Simulation summary

With r²SCAN, we obtain for TaAl (space group P4/mmm) a spin polarisation of the current, negative for the minority spin of 0.0 %, a lowest plasma frequency of any direction of 4.75 eV, a highest plasma frequency of any direction of 6.63 eV, a resistivity times mean free path of 12.7 10⁻¹⁶ Ω m², a resistivity times mean free path, along the best axis of 9.1 10⁻¹⁶ Ω m² and a resistivity times mean free path, along the worst axis of 15.9 10⁻¹⁶ Ω m². With r²SCAN, we obtain for B20 RhGe a spin polarisation of the current, negative for the minority spin of 0.0 %, a lowest plasma frequency of any direction of 1.69 eV, a highest plasma frequency of any direction of 1.69 eV, a resistivity times mean free path of 61.3 10⁻¹⁶ Ω m², a resistivity times mean free path, along the best axis of 61.3 10⁻¹⁶ Ω m² and a resistivity times mean free path, along the worst axis of 61.3 10⁻¹⁶ Ω m². With r²SCAN, we obtain for La2CI (space group P63/mmc) a spin polarisation of the current, negative for the minority spin of 0.0 %, a lowest plasma frequency of any direction of 0.55 eV, a highest plasma frequency of any direction of 3.40 eV, a resistivity times mean free path of 25.4 10⁻¹⁶ Ω m², a resistivity times mean free path, along the best axis of 17.1 10⁻¹⁶ Ω m² and a resistivity times mean free path, along the worst axis of 705.4 10⁻¹⁶ Ω m². Calculations on Sc4B3C (space group R-3m) with r²SCAN yield a spin polarisation of the current, negative for the minority spin of 0.0 %, a lowest plasma frequency of any direction of 0.59 eV, a highest plasma frequency of any direction of 3.90 eV, a resistivity times mean free path of 17.1 10⁻¹⁶ Ω m², a resistivity times mean free path, along the best axis of 11.7 10⁻¹⁶ Ω m² and a resistivity times mean free path, along the worst axis of 255.7 10⁻¹⁶ Ω m². With r²SCAN, we obtain for Sr3Ge2N2 (space group P2_1/m) a spin polarisation of the current, negative for the minority spin of 0.0 %, a lowest plasma frequency of any direction of 0.49 eV, a highest plasma frequency of any direction of 3.89 eV, a resistivity times mean free path of 50.9 10⁻¹⁶ Ω m², a resistivity times mean free path, along the best axis of 17.7 10⁻¹⁶ Ω m² and a Fermi velocity of 5.44 10⁵ m/s. Calculations on Ba4CdSi6 (space group P-6m2) with GGA-PBE yield a spin polarisation of the current, negative for the minority spin of 0.0 % and a ratio of the highest to the middle plasma frequency of 1.4. With r²SCAN, we obtain for Y7Pt3 (space group P6_3mc) a spin polarisation of the current, negative for the minority spin of 14 %, a lowest plasma frequency of any direction of 1.25 eV, a highest plasma frequency of any direction of 1.26 eV, a resistivity times mean free path of 40.6 10⁻¹⁶ Ω m², a resistivity times mean free path, along the best axis of 40.1 10⁻¹⁶ Ω m² and a resistivity times mean free path, along the worst axis of 40.8 10⁻¹⁶ Ω m². With r²SCAN+rVV10, we obtain for MoIn5Se2 (space group P-3m1) a spin polarisation of the current, negative for the minority spin of 0.0 %, a root-mean-square Fermi velocity of 9.95 10⁵ m/s, a lowest plasma frequency of any direction of 0.63 eV, a resistivity times mean free path of 19.2 10⁻¹⁶ Ω m², a resistivity times mean free path, along the best axis of 12.9 10⁻¹⁶ Ω m² and a resistivity times mean free path, along the worst axis of 536.8 10⁻¹⁶ Ω m². With r²SCAN, we obtain for Hf2AsS2 (space group R-3m) a spin polarisation of the current, negative for the minority spin of 0.0 % and a mean plasma frequency within the layers of 4.29 eV. Calculations on antiperovskite Sc3AlC (space group Pm-3m) with r²SCAN yield a spin polarisation of the current, negative for the minority spin of 0.0 %. Calculations on Nb2PTe2 (space group P6_3/mmc) with r²SCAN+rVV10 yield a spin polarisation of the current, negative for the minority spin of -20 %, a root-mean-square Fermi velocity of 3.16 10⁵ m/s, a lowest plasma frequency of any direction of 1.25 eV, a resistivity times mean free path of 23.8 10⁻¹⁶ Ω m², a resistivity times mean free path, along the best axis of 17.5 10⁻¹⁶ Ω m² and a resistivity times mean free path, along the worst axis of 85.7 10⁻¹⁶ Ω m². Calculations on CaSiH (space group Cmcm) with r²SCAN yield a spin polarisation of the current, negative for the minority spin of 0.0 %. With r²SCAN, we obtain for RhSn (space group P213) a spin polarisation of the current, negative for the minority spin of 0.0 %, a lowest plasma frequency of any direction of 1.88 eV, a highest plasma frequency of any direction of 1.88 eV, a resistivity times mean free path of 46.8 10⁻¹⁶ Ω m², a resistivity times mean free path, along the best axis of 46.8 10⁻¹⁶ Ω m² and a resistivity times mean free path, along the worst axis of 46.8 10⁻¹⁶ Ω m². With r²SCAN, we obtain for Y2SnTe (space group R-3m) a spin polarisation of the current, negative for the minority spin of 0.0 %. Calculations on Zr13Rh7 (space group P3m1) with r²SCAN yield a spin polarisation of the current, negative for the minority spin of 0.0 %, a lowest plasma frequency of any direction of 1.32 eV, a highest plasma frequency of any direction of 1.52 eV, a resistivity times mean free path of 34.5 10⁻¹⁶ Ω m², a resistivity times mean free path, along the best axis of 29.0 10⁻¹⁶ Ω m² and a resistivity times mean free path, along the worst axis of 38.1 10⁻¹⁶ Ω m². With r²SCAN+rVV10, we obtain for Nb5Ni4P4 (space group I4/m) a spin polarisation of the current, negative for the minority spin of 0.0 %, a root-mean-square Fermi velocity of 2.69 10⁵ m/s, a lowest plasma frequency of any direction of 2.32 eV, a resistivity times mean free path of 23.6 10⁻¹⁶ Ω m², a resistivity times mean free path, along the best axis of 21.0 10⁻¹⁶ Ω m² and a resistivity times mean free path, along the worst axis of 25.1 10⁻¹⁶ Ω m². Calculations on NaMg2GeN2 (space group P2_1/m) with r²SCAN+rVV10 yield a spin polarisation of the current, negative for the minority spin of 0.0 %, a Fermi velocity of 8.06 10⁵ m/s, a lowest plasma frequency of any direction of 0.35 eV, a resistivity times mean free path of 47.0 10⁻¹⁶ Ω m², a resistivity times mean free path, along the best axis of 16.2 10⁻¹⁶ Ω m² and a highest plasma frequency of any direction of 5.10 eV. Calculations on Ir3PtB (space group P3m1) with r²SCAN yield a spin polarisation of the current, negative for the minority spin of 0.0 %, a lowest plasma frequency of any direction of 3.94 eV, a highest plasma frequency of any direction of 6.85 eV, a resistivity times mean free path of 7.4 10⁻¹⁶ Ω m², a resistivity times mean free path, along the best axis of 6.0 10⁻¹⁶ Ω m² and a resistivity times mean free path, along the worst axis of 13.8 10⁻¹⁶ Ω m². Calculations on L21 Co2MnAl with r²SCAN yield a spin polarisation of the current, negative for the minority spin of 50 %. Calculations on TiMo2Al (space group Fm-3m) with r²SCAN yield a spin polarisation of the current, negative for the minority spin of -4 %, a lowest plasma frequency of any direction of 5.27 eV, a highest plasma frequency of any direction of 5.27 eV, a resistivity times mean free path of 6.4 10⁻¹⁶ Ω m², a resistivity times mean free path, along the best axis of 6.4 10⁻¹⁶ Ω m² and a resistivity times mean free path, along the worst axis of 6.4 10⁻¹⁶ Ω m². With r²SCAN, we obtain for CaTi3Bi4 (space group Fmmm) a spin polarisation of the current, negative for the minority spin of 0.0 %, a lowest plasma frequency of any direction of 0.56 eV, a highest plasma frequency of any direction of 2.96 eV, a resistivity times mean free path of 34.5 10⁻¹⁶ Ω m², a resistivity times mean free path, along the best axis of 23.3 10⁻¹⁶ Ω m² and a resistivity times mean free path, along the worst axis of 589.7 10⁻¹⁶ Ω m². Calculations on HfTaB4 (space group P6/mmm) with r²SCAN yield a spin polarisation of the current, negative for the minority spin of 0.0 %, a lowest plasma frequency of any direction of 7.07 eV, a highest plasma frequency of any direction of 7.66 eV, a resistivity times mean free path of 9.0 10⁻¹⁶ Ω m², a resistivity times mean free path, along the best axis of 8.6 10⁻¹⁶ Ω m² and a resistivity times mean free path, along the worst axis of 9.9 10⁻¹⁶ Ω m². With r²SCAN+rVV10, we obtain for BaCu6P2 (space group P4/mmm) a spin polarisation of the current, negative for the minority spin of 0.0 %, a root-mean-square Fermi velocity of 6.27 10⁵ m/s, a lowest plasma frequency of any direction of 3.70 eV, a resistivity times mean free path of 17.1 10⁻¹⁶ Ω m², a resistivity times mean free path, along the best axis of 15.0 10⁻¹⁶ Ω m² and a resistivity times mean free path, along the worst axis of 23.5 10⁻¹⁶ Ω m². Calculations on Ru2VGa (space group Cmcm) with r²SCAN yield a spin polarisation of the current, negative for the minority spin of 0.0 %, a lowest plasma frequency of any direction of 0.98 eV, a highest plasma frequency of any direction of 1.23 eV, a resistivity times mean free path of 91.7 10⁻¹⁶ Ω m², a resistivity times mean free path, along the best axis of 78.6 10⁻¹⁶ Ω m² and a resistivity times mean free path, along the worst axis of 109.9 10⁻¹⁶ Ω m². Calculations on TaSe2S (space group P2_1/m) with r²SCAN+rVV10 yield a spin polarisation of the current, negative for the minority spin of 0.0 %, a root-mean-square Fermi velocity of 8.86 10⁵ m/s, a lowest plasma frequency of any direction of 1.60 eV, a resistivity times mean free path of 19.4 10⁻¹⁶ Ω m², a resistivity times mean free path, along the best axis of 10.3 10⁻¹⁶ Ω m² and a resistivity times mean free path, along the worst axis of 91.3 10⁻¹⁶ Ω m². With r²SCAN, we obtain for MoMnRuRh (space group P4mm) a spin polarisation of the current, negative for the minority spin of 0.0 %, a lowest plasma frequency of any direction of 3.91 eV, a highest plasma frequency of any direction of 5.69 eV, a resistivity times mean free path of 8.5 10⁻¹⁶ Ω m², a resistivity times mean free path, along the best axis of 7.1 10⁻¹⁶ Ω m² and a resistivity times mean free path, along the worst axis of 14.1 10⁻¹⁶ Ω m². With GGA-PBEsol, we obtain for La2URu3 (space group P6_3/mmc) a spin polarisation of the current, negative for the minority spin of 0.0 %. Calculations on AgMo6S8 Chevrel phase with r²SCAN+rVV10 yield a spin polarisation of the current, negative for the minority spin of 0.0 %, a root-mean-square Fermi velocity of 2.11 10⁵ m/s, a lowest plasma frequency of any direction of 1.61 eV, a resistivity times mean free path of 36.5 10⁻¹⁶ Ω m², a resistivity times mean free path, along the best axis of 30.5 10⁻¹⁶ Ω m² and a resistivity times mean free path, along the worst axis of 40.5 10⁻¹⁶ Ω m². With r²SCAN, we obtain for ZrCoAl (space group P-62m) a spin polarisation of the current, negative for the minority spin of 0.0 %, a lowest plasma frequency of any direction of 2.27 eV, a highest plasma frequency of any direction of 3.35 eV, a resistivity times mean free path of 18.0 10⁻¹⁶ Ω m², a resistivity times mean free path, along the best axis of 11.7 10⁻¹⁶ Ω m² and a resistivity times mean free path, along the worst axis of 24.7 10⁻¹⁶ Ω m². With r²SCAN+rVV10, we obtain for MoIn10S2 (space group P3m1) a spin polarisation of the current, negative for the minority spin of 0.0 %, a root-mean-square Fermi velocity of 10.47 10⁵ m/s, a lowest plasma frequency of any direction of 2.59 eV, a resistivity times mean free path of 12.9 10⁻¹⁶ Ω m², a resistivity times mean free path, along the best axis of 9.3 10⁻¹⁶ Ω m² and a resistivity times mean free path, along the worst axis of 55.4 10⁻¹⁶ Ω m². With r²SCAN, we obtain for mitrofanovite Pt3Te4 (space group R-3m) a spin polarisation of the current, negative for the minority spin of 0.0 %, a lowest plasma frequency of any direction of 3.35 eV, a highest plasma frequency of any direction of 5.30 eV, a resistivity times mean free path of 18.5 10⁻¹⁶ Ω m², a resistivity times mean free path, along the best axis of 14.9 10⁻¹⁶ Ω m² and a resistivity times mean free path, along the worst axis of 36.4 10⁻¹⁶ Ω m². Calculations on CaIn5N2 (space group R-3m) with r²SCAN+rVV10 yield a spin polarisation of the current, negative for the minority spin of 0.0 %, a root-mean-square Fermi velocity of 9.79 10⁵ m/s, a lowest plasma frequency of any direction of 1.20 eV, a resistivity times mean free path of 29.7 10⁻¹⁶ Ω m², a resistivity times mean free path, along the best axis of 20.7 10⁻¹⁶ Ω m² and a resistivity times mean free path, along the worst axis of 236.6 10⁻¹⁶ Ω m².